First-principles data

crystal, symmetry, system, method, remark, result
monoclinic Ba6Sc2Al4O15, #13, "K-on-Ba substitution (K_Ba), 4g site at (0.03, 0.25, 0.59), under growth conditions most favorable to the defect", r²SCAN with HSE06 band edges, further charges may be stable, defect formation energy of the -1 charge state for E_F at the valence band edge 2.50 eV
2H-CuAlO2, -, under uniaxial strain of -3% in the [1-100] direction, HSE06, -, theoretical min. direct gap 3.874 eV
orthorhombic W2RhIr, #25, -, r²SCAN, -, reflectivity (450 nm) 56 %; reflectivity (550 nm) 52 %; reflectivity (633 nm) 50 %; reflectivity (650 nm) 51 %
cubic Ba2IrPdO6, #225, at the lattice parameters of Ba2IrNiO6, vdW-DF, -, theoretical band gap 0.00 eV
tetragonal Pt5Ag, #123, -, r²SCAN, -, logarithmic volume derivative of the magnetic moment 12.7; incompressibility K 224 GPa
rhombohedral KIrS2, #166, -, LDA, -, m_e* 0.37 m_0
orthorhombic Cu2CdSiTe2S2, #42, N-on-Te substitution (N_Te), DD-RSH-CAM, -, (0/−) CTL above the VBM 0.51 eV; (0/−) CTL below the CBM 0.81 eV
tetragonal MgPbSSe, #123, -, HSE06, -, mean atomic volume 24.3 Å³/atom
Pbam PbZrO3(011) on Fm-3m CsH(111), -, -, r²SCAN+rVV10, -, work of separation 0.78 J/m2; shortest film–substrate distance 1.96 Å; interface dipole potential 2.98 eV
orthorhombic MoIr3, #59, -, r²SCAN, -, Ir–Ir nearest-neighbor distance 2.68 Å; first-neighbor distance r(Mo–Ir) 2.70 Å
monoclinic Ba3SrZn2S6, #8, -, r²SCAN, without LO-TO splitting, highest Γ-point phonon frequency 302 cm^-1
rhombohedral Ag6RhF12, #148, -, r²SCAN, -, B_0 65 GPa
hexagonal AlS, #194, -, "derived from AMSET without the carriers' screening of phonons (r²SCAN's bands fitted to HSE06's, with spin-orbit coupling), and from the phonons' Boltzmann equation (r²SCAN+rVV10)", -, "ZT_max (n-type, T = 600 K, κ_ph scaled from 300 K) 0.051"
rhombohedral MnCo2Al4(01-12) slab, #166, -, r²SCAN, -, surface energy σ 2.03 J/m2
orthorhombic LaMg2NbN4, #31, Ca-on-La substitution (Ca_La), r²SCAN with HSE06 band edges, further charges may be stable, (0/−) CTL above the VBM 0.40 eV; (0/−) CTL below the CBM 3.10 eV
monoclinic ZrVO4, #14, -, HSE06, -, theoretical E_g (direct) 2.45 eV
AgBiGe2S6, C2/c, -, r²SCAN, -, m_e* (4° from a*) 0.34 m_0; electron effective mass at 4° from the c axis 0.67 m_0; m_e*[010] 0.81 m_0
rhombohedral LuSF, #166, -, r²SCAN, -, first-neighbor distance r(Lu–F) 2.29 Å; first-neighbor distance r(Lu–S) 2.68 Å
rhombohedral Mg3Zr2, #166, ε_biax = +2% in the (0001) plane, EAM (force field), -, lowest optical phonon frequency at Γ (imaginary shown as negative) 62.47 cm^-1
α-lead monoxide, P4/nmm, terbium dopant on a lead site, r²SCAN+rVV10 with HSE06 band edges, further charges may be stable; 4f levels left out, (+/0) CTL above the VBM 1.83 eV; (+/0) CTL below the CBM 0.06 eV
tetragonal Ir4Zn5, #139, -, r²SCAN, -, crystal density 14.46 g/cm^3; average nearest-neighbour interatomic distance 2.605 Å; length of lattice vector a 9.506 Å; cell parameter along the c axis 2.784 Å; mean Zn-site bond distance (CN = 10) 2.655 Å
trigonal Ba9Sn3N2, #164, -, r²SCAN, -, product of resistivity and electron mean free path along the least favourable axis 250 ×10⁻¹⁶ Ω m²
tetragonal Fe2PtPdSiGe, #99, superlattice with a 1 + 1 repeat, rSCAN, -, magnetic moment 0.66 μB per atom
rhombohedral ZnIn2S4, #160, -, r²SCAN and r²SCAN+rVV10, -, "ω_LO,max 384 cm^-1"
cubic Ra2LuNpO6, #225, -, r²SCAN, -, E(VB) − E(VB−1) in the spin channel of the valence-band maximum 0.63 eV
LiRhSe2, R3m, -, PBEsol, -, mean atomic volume 19.5 Å³/atom
tetragonal GdGa6, #125, -, r²SCAN, -, average volume of gadolinium atoms by Bader partitioning 18.9 Å^3; average volume of gallium atoms by Bader partitioning 19.1 Å^3
triclinic Fe11O12, #2, -, r²SCAN+U, -, formation enthalpy -1.47 eV/atom
triclinic Cr8O21, #2, -, r²SCAN+U, -, maximum spin moment within an atomic sphere 2.27 μ_B
orthorhombic Ca2Sn, -, B-on-Sn substitution (B_Sn), r²SCAN with HSE06 band edges, -, number of singly occupied orbitals in the 0 charge state 1; number of singly occupied orbitals in the -1 charge state 0.00
chalcopyrite BeGeP2, -, "Be vacancy (V_Be), in the growth limit that most favours this defect", r²SCAN with HSE06 band edges, further charges may be stable, defect formation energy of the +3 charge state for E_F at the valence band edge 2.11 eV; defect formation energy of the +2 charge state for E_F at the valence band edge 1.69 eV; defect formation energy of the +1 charge state for E_F at the valence band edge 1.88 eV; defect formation energy of the 0 charge state for E_F at the valence band edge 2.48 eV; defect formation energy of the -1 charge state for E_F at the valence band edge 2.94 eV; defect formation energy of the -2 charge state for E_F at the valence band edge 3.89 eV
monoclinic Na3Sm2TmSe6, #12, -, r²SCAN+rVV10, -, formation enthalpy -1.98 eV/atom